Computed values

| Compound | Method | Remark | Result |
|---|---|---|---|
| Pt (111) (Fm-3m) on NiAs (10-10) (P6$_3$/mmc) | r2SCAN+rVV10 | - | work of separation 3.11 J/m²; shortest distance across 2.38 Å; contact potential 0.752 eV |
| TaAs (001) (I4$_1$md) on CuAl$_2$ (110) (I4/mcm) | r2SCAN+rVV10 | - | work of separation 1.64 J/m²; shortest distance across 2.62 Å; contact potential -0.13 eV |
| PdTe (10-10) (P6$_3$/mmc) on V$_3$Si (110) (Pm-3n) | r2SCAN+rVV10 | - | work of separation 3.60 J/m²; shortest distance across 2.47 Å; contact potential 1.08 eV |
| RuAl (110)/CaO (001) | r2SCAN+rVV10 | this method failed a lab check: a work of adhesion's change between two substrates | work of separation 1.18 J/m²; work of adhesion (at most twice the metal's surface energy) 1.18 J/m²; contact angle 124 degrees |
| BeSe (110) (F-43m) on TmNiSb (110) (F-43m) | r2SCAN+rVV10 | - | work of separation 0.716 J/m²; shortest distance across 2.38 Å; interface dipole 0.861 eV |
| AgMg (110)/IrSi (011) | r2SCAN+rVV10 | - | work of separation 2.47 J/m²; work of adhesion (at most twice the metal's surface energy) 2.18 J/m²; contact angle 0 degrees; spacing 1.89 Å |
| HfS$_3$ (001) (P2$_1$/m) on Bi$_2$Sn$_2$O$_7$ (110) (Fd-3m) | r2SCAN+rVV10 | - | work of separation 0.24 J/m²; shortest distance across 2.97 Å; interface dipole -0.61 eV |
| Fm-3m Al(100) on Fm-3m TiC(100) | r2SCAN+rVV10 | - | work of separation 2.28 J/m²; shortest distance across 2.01 Å; contact potential -0.399 eV |
| LaCrO3(110) covered by BaNiO3(10-10) | r2SCAN+rVV10 | - | work of separation 1.09 J/m²; shortest distance across 2.59 Å; interface dipole -1.30 eV |
| SrCN$_2$ (11-20) (R-3m) on Al$_2$O$_3$ (01-12) (R-3c) | r2SCAN+rVV10 | - | work of separation 1.10 J/m²; shortest distance across 2.03 Å; interface dipole -2.73 eV |
| Li(110) on Ti2N(111) (anti-rutile structure) | r2SCAN+rVV10 | - | work of separation 1.66 J/m²; work of adhesion (at most twice the metal's surface energy) 1.10 J/m²; contact angle 0 degrees; spacing 2.09 Å |
| P63/mmc Ta3AlC2(0001) on I41/amd Sn(110) | r2SCAN+rVV10 | - | work of separation 3.26 J/m²; shortest distance across 2.82 Å; contact potential 0.531 eV |
| AgGaSe$_2$ (110) (I-42d) on AlInP$_2$ (100) (P-4m2) [zincblende (110)], lattice match 2 | r2SCAN+rVV10 | - | work of separation 0.68 J/m²; shortest distance across 2.30 Å; interface dipole 0.11 eV |
| MoSi$_2$ (001) (I4/mmm) on GaN (10-10) (P6$_3$mc) | r2SCAN+rVV10 | this method failed a lab check: work of separation | work of separation 2.80 J/m² |
| Pnma Co2Si(001) on Pnma TiSi(110) | r2SCAN+rVV10 | - | work of separation 4.29 J/m²; shortest distance across 2.13 Å; contact potential 0.45 eV |
| ZnGa$_2$O$_4$ (110) (Fd-3m) on AlGaAs$_2$ (112) (P-4m2) [zincblende (110)] | r2SCAN+rVV10 | - | work of separation 1.45 J/m²; shortest distance across 1.80 Å; interface dipole -0.00225 eV |